First-principles data

| crystal | symmetry | case | method | energy gap E_g of the band structure used, at the HSE06+SOC level [eV] |
|---|---|---|---|---|
| NbTeI3 | No. 13 | temperature: 600, bands: hse06, carriers: electrons, doping: 19 | r²SCAN's bands fitted to HSE06's (with spin-orbit coupling) | 1.19 |
| yttrium sesquitelluride | No. 70 | - | r²SCAN's bands fitted to HSE06's (with spin-orbit coupling) | 0.85 |
| CuPdSe2Cl | No. 62 | temperature: 600, bands: hse06, carriers: electrons, doping: 19 | r²SCAN's bands fitted to HSE06's (with spin-orbit coupling) | 1.32 |
| AuInSnTe4 | No. 82 | temperature: 900, bands: hse06, carriers: electrons, doping: 19 | r²SCAN's bands fitted to HSE06's (with spin-orbit coupling) | 0.64 |